Simulation summary

At the r²SCAN+rVV10 level, RuO₂(100) on top of CaWO₄(001) (remark: this method failed a lab check: work of separation) shows a work of separation W_sep of 1.22 J m-2.